DFT results

## TaPd [P4/nmm]
PET-OMAD-S (machine-learned potential) results
lowest zone-centre optic mode frequency (negative when imaginary): 121.8 cm-1
directionally averaged linear coefficient of thermal expansion (CTE) at room temperature: 7.910 10⁻⁶/K
mean Gruneisen parameter ⟨γ⟩ (300 K): 2.039
heat capacity at constant pressure (300 K): 48.68 J/(mol K)
entropy at 298.15 K: 74.32 J/(mol K)

## calcium fluoride (CaF2) [Pnma]
PET-OMAD-S (machine-learned potential) results
lowest zone-centre optic mode frequency (negative when imaginary): 83.54 cm-1
directionally averaged linear coefficient of thermal expansion (CTE) at room temperature: 20.35 10⁻⁶/K
mean Gruneisen parameter ⟨γ⟩ (300 K): 1.544
heat capacity at constant pressure (300 K): 67.68 J/(mol K)
entropy at 298.15 K: 72.96 J/(mol K)
experiment: CaF2 (Fm-3m): Grüneisen parameter 1.74 (from thermal expansion, bulk modulus and specific heat, thermoelastic data), standard entropy 68.87 J/(mol K); CaF2 (fluorite, Fm-3m): linear thermal expansion coefficient 18.9 10⁻⁶/K, heat capacity 66.3 J/(mol K) (273 K)

## TaCuGa2 [P4/mmm]
PET-OMAD-S (machine-learned potential) results
lowest zone-centre optic mode frequency (negative when imaginary): 63.18 cm-1
directionally averaged linear coefficient of thermal expansion (CTE) at room temperature: 10.88 10⁻⁶/K
mean Gruneisen parameter ⟨γ⟩ (300 K): 1.647
heat capacity at constant pressure (300 K): 97.08 J/(mol K)
entropy at 298.15 K: 148.16 J/(mol K)

## niobium monosulfide (NbS) [P-6m2]
PET-OMAD-S (machine-learned potential) results
lowest zone-centre optic mode frequency (negative when imaginary): 336.0 cm-1
directionally averaged linear coefficient of thermal expansion (CTE) at room temperature: 8.615 10⁻⁶/K
linear thermal expansion coefficient perpendicular to the c axis at room temperature: 4.164 10⁻⁶/K
linear expansion coefficient α_∥c at room temperature: 17.52 10⁻⁶/K
mean Gruneisen parameter ⟨γ⟩ (300 K): 1.808
heat capacity at constant pressure (300 K): 44.88 J/(mol K)

## Ga4AsSb3 [P-4m2]
r²SCAN results
lowest zone-centre optic mode frequency (negative when imaginary): 60.19 cm-1
directionally averaged linear coefficient of thermal expansion (CTE) at room temperature: 6.758 10⁻⁶/K
mean Gruneisen parameter ⟨γ⟩ (300 K): 0.818
heat capacity at constant pressure (300 K): 190.16 J/(mol K)
entropy at 298.15 K: 291.92 J/(mol K)

## D022 TiAl3 [I4/mmm]
GGA-PBEsol results
lowest zone-centre optic mode frequency (negative when imaginary): 202.6 cm-1
directionally averaged linear coefficient of thermal expansion (CTE) at room temperature: 10.54 10⁻⁶/K
linear thermal expansion coefficient perpendicular to the c axis at room temperature: 10.59 10⁻⁶/K
linear expansion coefficient α_∥c at room temperature: 10.46 10⁻⁶/K
mean Gruneisen parameter ⟨γ⟩ (300 K): 1.493
heat capacity at constant pressure (300 K): 89.92 J/(mol K)
experiment: linear thermal expansion coefficient 14 10⁻⁶/K, linear thermal expansion coefficient 13.5 10⁻⁶/K, heat capacity 98.38 J/(mol K) (298 K)

## LiNi2P2 [I4/mmm]
GGA-PBEsol results
lowest zone-centre optic mode frequency (negative when imaginary): 165.9 cm-1
directionally averaged linear coefficient of thermal expansion (CTE) at room temperature: 11.83 10⁻⁶/K
mean Gruneisen parameter ⟨γ⟩ (300 K): 1.612
heat capacity at constant pressure (300 K): 112.65 J/(mol K)
entropy at 298.15 K: 123.55 J/(mol K)

## VNbAs2P2 [Cm]
r²SCAN results
lowest zone-centre optic mode frequency (negative when imaginary): 147.8 cm-1
directionally averaged linear coefficient of thermal expansion (CTE) at room temperature: 7.188 10⁻⁶/K
mean Gruneisen parameter ⟨γ⟩ (300 K): 1.339
heat capacity at constant pressure (300 K): 133.92 J/(mol K)
entropy at 298.15 K: 144.06 J/(mol K)

## WMo [Cmme]
GGA-PBEsol results
lowest zone-centre optic mode frequency (negative when imaginary): 104.4 cm-1
directionally averaged linear coefficient of thermal expansion (CTE) at room temperature: 4.740 10⁻⁶/K
mean Gruneisen parameter ⟨γ⟩ (300 K): 1.693
heat capacity at constant pressure (300 K): 47.90 J/(mol K)
entropy at 298.15 K: 61.52 J/(mol K)

## Al3As2Sb [P3m1]
PET-OMAD-S (machine-learned potential) results
lowest zone-centre optic mode frequency (negative when imaginary): 53.18 cm-1
directionally averaged linear coefficient of thermal expansion (CTE) at room temperature: 2.996 10⁻⁶/K
linear thermal expansion coefficient perpendicular to the c axis at room temperature: 4.889 10⁻⁶/K
linear expansion coefficient α_∥c at room temperature: -0.789 10⁻⁶/K
mean Gruneisen parameter ⟨γ⟩ (300 K): 0.362
heat capacity at constant pressure (300 K): 134.64 J/(mol K)

## InGaS2 [Pmn21]
PET-OMAD-S (machine-learned potential) results
lowest zone-centre optic mode frequency (negative when imaginary): 47.21 cm-1
directionally averaged linear coefficient of thermal expansion (CTE) at room temperature: 5.366 10⁻⁶/K
mean Gruneisen parameter ⟨γ⟩ (300 K): 0.186
heat capacity at constant pressure (300 K): 91.92 J/(mol K)
entropy at 298.15 K: 131.24 J/(mol K)

## LiNbO3-type magnesium metastannate (MgSnO3)
r²SCAN results
lowest zone-centre optic mode frequency (negative when imaginary): 196.2 cm-1
directionally averaged linear coefficient of thermal expansion (CTE) at room temperature: 6.553 10⁻⁶/K
mean Gruneisen parameter ⟨γ⟩ (300 K): 1.259
heat capacity at constant pressure (300 K): 93.10 J/(mol K)
entropy at 298.15 K: 78.40 J/(mol K)

## magnesium telluride (MgTe) [R3m]
PET-OMAD-S (machine-learned potential) results
lowest zone-centre optic mode frequency (negative when imaginary): 32.10 cm-1
directionally averaged linear coefficient of thermal expansion (CTE) at room temperature: 1.560 10⁻⁶/K
mean Gruneisen parameter ⟨γ⟩ (300 K): 0.148
heat capacity at constant pressure (300 K): 47.04 J/(mol K)
entropy at 298.15 K: 77.60 J/(mol K)
experiment: MgTe (phase not stated): standard entropy 74.5 J/(mol K) (298 K)

## RhPt [P4/nmm]
PET-OMAD-S (machine-learned potential) results
lowest zone-centre optic mode frequency (negative when imaginary): 92.39 cm-1
directionally averaged linear coefficient of thermal expansion (CTE) at room temperature: 7.932 10⁻⁶/K
mean Gruneisen parameter ⟨γ⟩ (300 K): 2.419
heat capacity at constant pressure (300 K): 48.36 J/(mol K)
entropy at 298.15 K: 69.14 J/(mol K)

## GaAl3As4 [Pm]
GGA-PBEsol results
lowest zone-centre optic mode frequency (negative when imaginary): 61.19 cm-1
directionally averaged linear coefficient of thermal expansion (CTE) at room temperature: 4.476 10⁻⁶/K
mean Gruneisen parameter ⟨γ⟩ (300 K): 0.591
heat capacity at constant pressure (300 K): 179.52 J/(mol K)
entropy at 298.15 K: 231.36 J/(mol K)

## MgTiRhTl [F-43m]
r²SCAN results
lowest zone-centre optic mode frequency (negative when imaginary): 142.4 cm-1
directionally averaged linear coefficient of thermal expansion (CTE) at room temperature: 14.84 10⁻⁶/K
mean Gruneisen parameter ⟨γ⟩ (300 K): 2.505
heat capacity at constant pressure (300 K): 96.32 J/(mol K)
entropy at 298.15 K: 142.12 J/(mol K)